Calculated properties

crystal & symmetry & method & electrons per atom (filled shells, Ga 4p) & band centre from the Fermi level (filled shells, Ga 4p) [eV] \\
\hline
Co2 Ga3 Hf1 & #191 & r2SCAN & 2.4 & -4.37 \\